Ti2TaAl3 (P-3m1) by PET-OMAD-S (machine-learned potential) → minimum optical phonon frequency ω_min at the Γ point (imaginary modes negative) 114.2 cm-1
Gd2SiO5 (P21/c), (100) face, outermost layer O, subsurface Gd, O and SiO, from the bulk band edges by r²SCAN → surface electron affinity 1.33 eV
MgAs2O6 (P-31m) by MACE-MPA-0 (machine-learned potential) → cell volume per atom 10.5 A^3/atom
Zr3Al2Si3C (P63/mcm) by a learned potential, on a structure that the potential relaxed and DFT didn't → MLIP-relaxed volume (no DFT relaxation) 15.65 A^3/atom, formation energy from a machine-learning potential on its own relaxed structure without DFT relaxation -0.525 eV per atom, energy relative to competing phases from a machine-learning potential, on a geometry optimized with the potential but not with DFT 197 meV per atom
La2Si4CN6 (Pnma), free holes by r2SCAN + spin-orbit coupling → Seebeck coefficient at 600 K and a carrier concentration of 1e+18 cm⁻³ 664 μV/K, Seebeck coefficient at 600 K and a carrier concentration of 1e+19 cm⁻³ 466 μV/K, Seebeck coefficient at 600 K and a carrier concentration of 1e+20 cm⁻³ 272 μV/K, Seebeck coefficient at 600 K and a carrier concentration of 1e+21 cm⁻³ 104 μV/K
Ca3PbH2 (Cmcm), (110) face, 13.9-Å-thick slab by PET-MAD-S 1.6 (machine-learned potential) → E_surf 0.80 J m⁻²
2H-AlN, Mo_i defect, at the chemical potential limit most favorable to the defect by r2SCAN with HSE06 band edges (remark: further charges may be stable) → defect formation energy with EF halfway between the VBM and CBM 9.18 eV
P-6m2 TaN(10-11) on P63/m Si3N4(10-10) by r2SCAN+rVV10 (remark: this method failed a lab check: work of separation) → ideal work of separation (W_sep) 4.50 J m⁻²
Ta5W (P4/mmm) by r²SCAN → optical reflectivity R at 450 nm 46 %, optical reflectivity R at 550 nm 44 %, optical reflectivity R at 633 nm 47 %, optical reflectivity R at 650 nm 48 %
La5Rh2Ge (Fmmm), Ge_Rh (q = 0) defect, calculated in a cell of 32 atoms by HSE06 → D(E) averaged from about 0.4 eV below to about 0.4 eV above EF 0.653 states/eV per atom
C14H16FeN2O6 (P21/c) by r2SCAN+rVV10 → ΘCW -1.6 K
Li4Ba3Bi4 (Immm) by r2SCAN+rVV10 → colour parameter L* 69, CIELAB red-green coordinate a* -2, color parameter b* -6, CIELAB chroma 6